Simulation summary

[r²SCAN] Li2SiSe3 (Cc): d_avg (Se site to first-shell neighbours) = 2.292 Å